HSE gives SrCo3O(PO4)3 (P21/m) a calculated bandgap energy of 2.38 eV.